DFT results

Ca2Pd3Ga4 (Fmmm) / DFT-r2SCAN / E_hull 117 meV atom⁻¹ / E_coh 3.72 eV atom⁻¹ / density of states at the Fermi energy 0.41 per eV per atom / band value of the electronic specific heat coefficient 8.73 mJ/(mol K²) / density 6.61 g/cm3
rock-salt VN (Fm-3m) / PBEsol+DMFT / coefficient of the T-linear term in the electronic heat capacity 5.976 mJ/(mol K²); vs experimental value: Sommerfeld coefficient = 8.6 mJ/(mol K²) (B1, low-temperature specific heat)
Sr2Zn5Al3 (P-4m2) / DFT-r2SCAN / E_hull 61 meV atom⁻¹ / E_coh 2.42 eV atom⁻¹ / density of states at the Fermi energy 0.43 per eV per atom / band value of the electronic specific heat coefficient 10.1 mJ/(mol K²) / density 4.67 g/cm3
DyNiGa4 (Cmcm) / DFT-r2SCAN / E_hull 0.0 meV atom⁻¹ / density of states at the Fermi energy 0.30 per eV per atom / band value of the electronic specific heat coefficient 4.20 mJ/(mol K²) / density 8.29 g/cm3
Ti4AuGaN2 (P-6m2) / DFT-r2SCAN / E_hull 18 meV atom⁻¹ / E_coh 5.60 eV atom⁻¹ / density of states at the Fermi energy 0.52 per eV per atom / band value of the electronic specific heat coefficient 9.84 mJ/(mol K²) / density 7.69 g/cm3 / DFT+SOC formation energy -1.283 eV atom⁻¹
Na3MnPu2S6 (C2/m) / DFT-r2SCAN / E_hull 12 meV atom⁻¹ / E_coh 4.22 eV atom⁻¹ / density of states at the Fermi energy 0.50 per eV per atom / band value of the electronic specific heat coefficient 14.2 mJ/(mol K²) / density 5.01 g/cm3 / DFT+SOC formation energy -1.672 eV atom⁻¹
TaCo2As3 (P-6m2) / PET-OMat, harmonic, at constant volume, on a structure that the potential relaxed and DFT didn't / harmonic phonon heat capacity at 298 K calculated with a machine-learned potential 141.6 J/(mol K)
Ba3Ga5 (Cmcm) / DFT-r2SCAN / E_hull 31 meV atom⁻¹ / E_coh 3.06 eV atom⁻¹ / density of states at the Fermi energy 0.44 per eV per atom / band value of the electronic specific heat coefficient 8.40 mJ/(mol K²) / density 5.42 g/cm3
Zr2Mn6B (Fm-3m) / PBEsol+DMFT / coefficient of the T-linear term in the electronic heat capacity 93.33 mJ/(mol K²)
Mg4Pd5Bi4 (R3m) / DFT-r2SCAN / E_hull 16 meV atom⁻¹ / E_coh 3.29 eV atom⁻¹ / density of states at the Fermi energy 0.34 per eV per atom / band value of the electronic specific heat coefficient 10.4 mJ/(mol K²) / density 8.82 g/cm3 / DFT+SOC formation energy -0.443 eV atom⁻¹
K4P2O6·4H2O (Cc) / DFT-r2SCAN / lattice vibrational entropy at 50 K 48 J/(mol K) / lattice vibrational entropy at 100 K 146 J/(mol K) / lattice vibrational entropy at 200 K 317 J/(mol K) / lattice vibrational entropy at 298 K 446 J/(mol K) / lattice vibrational entropy at 600 K 730 J/(mol K) / lattice vibrational entropy at 1000 K 977 J/(mol K)
RhRuS4 (P21/c) / DFT-r2SCAN / E_hull 53 meV atom⁻¹ / E_coh 4.51 eV atom⁻¹ / density of states at the Fermi energy 0.32 per eV per atom / band value of the electronic specific heat coefficient 4.56 mJ/(mol K²) / density 6.03 g/cm3